Computed values

Compound  Space group  Case  Method  Remark  Result  measured
La2FeSn4  Amm2, #38  -  r2SCAN meta-GGA  -  magnetization M 0.00 μB/atom  -
Mg4P6N12S  I-43m  -  r2SCAN meta-GGA  -  max. longitudinal piezo coefficient e 0.33 C/m²; max. longitudinal piezo coefficient d 1.8 pC/N; maximum shear piezoelectric charge constant 3.0 pC/N; absolute hydrostatic piezoelectric constant dh 0.0 pC/N; highest longitudinal piezoelectric coefficient g 26.4 mV m/N; largest squared electromechanical coupling coefficient for thickness vibration 0.6 %  -
Ni2AsSe2  -  sheet, parallel bilayer, Se-on-As stacking  rev-vdW-DF2  -  DOS near EF (about ±0.2 eV) 0.570 states/eV per atom  -
Au2ZnSnS4  I-42m, #121  -  vdW-DF3-opt2  -  ΔEf -0.30 eV atom⁻¹  -
Pb2MnV2O8(OH)  P21/m  -  r2SCAN+U  -  NV (300 K) 2.6e+20 cm^-3; VB1–VB2 splitting in the spin channel of the VBM 0.32 eV; energy separation between the spin-up and spin-down valence-band maxima 0.66 eV  -
CaZn2Ag2  I4/mmm, #139  -  r2SCAN meta-GGA  -  volumetric mass density 6.421 g/cc; average nearest-neighbor distance 2.679 Å; a-axis lattice constant 4.227 Å; c-axis lattice parameter 11.19 Å; mean distance between the zinc site and the 9 closest atoms 2.879 Å  -
UCu2Ge2  I4/mmm, #139  -  HSE06 hybrid DFT  -  DOS near EF (about ±0.2 eV) 0.271 states/eV per atom; spin polarization near EF 44.60 %; largest local spin magnetic moment μ_spin 2.493 μB  ordered moment = 1.6 μB (ThCr2Si2 type, for U)
Sr8Bi4OF2  I4/mmm  (101) surface, ending in SrO over Sr, from the bulk band edges  r2SCAN+rVV10  -  surface electron affinity χ 1.31 eV  -
SrRhGe  P4/nmm, #129  -  r2SCAN+rVV10  -  Rh 4d orbital occupancy per atom 8.4; EF-referenced center of mass of the occupied Rh 4d partial DOS -2.87 eV; Ge 4s orbital occupancy per atom 1.6; EF-referenced center of mass of the occupied Ge 4s partial DOS -8.82 eV; Ge 4p orbital occupancy per atom 3.2; EF-referenced center of mass of the occupied Ge 4p partial DOS -3.01 eV  -
ordered IrPTe0.75S0.25  R3, #146  -  r2SCAN meta-GGA  -  ΔEf -0.59 eV atom⁻¹  -
AgPt(SO4)2  C2/m  -  r2SCAN meta-GGA  -  magnetization M 0.00 μB/atom  -
ordered Ta0.5Nb0.5O2  I41, #80  -  r2SCAN meta-GGA  -  average volume per atom 11.7 Å³/atom  -
Hf3RuZn2  P4/mmm, #123  -  r2SCAN meta-GGA  -  bulk modulus B0 148 GPa  -
Sn5Te7  P-3m1  -  r2SCAN+rVV10  -  plasma frequency 2.96 eV; rms Fermi velocity ⟨v_F²⟩^(1/2) 4.83 ×10⁵ m/s; figure of merit ρ0λ 29.3 ×10⁻¹⁶ Ω m²; lowest free-carrier plasma energy 2.23 eV; maximum Drude plasma frequency 3.26 eV; ρλ along the most favorable axis 24.6 ×10⁻¹⁶ Ω m²  -
ScGeBiTe4  R3m, #160  sheet, 2L  EV93  doubtful  work function φ 5.41 eV  -
α-GeTe  R3m  -  HSE06 with spin-orbit coupling where it matters, at 300 K  -  HSE06 density-of-states hole mass mdh 0.83 mₑ  -